First-principles data

crystal	space group	method	incompressibility [GPa]
IrWTe4	Cm	r²SCAN+rVV10	39